AgAu2Zn (space group Fm-3m) by DFT-r2SCAN -> cell volume V (16 atoms) 266.1 Å³, volume per atom 16.63 Å³
Ba2BiSbO6 (space group R-3) by DFT-r2SCAN -> conventional cell volume (hexagonal axes, Z = 3) 471.9 Å³
BeZnS2 (space group P-4m2) by PBEsol+D3(BJ) -> cell volume (Z = 1) 64.65 Å³, volume per atom 16.16 Å³
LaHgSi (space group Cmcm) by DFT-r2SCAN -> cell volume 298.4 Å³, number of atoms in the cell 12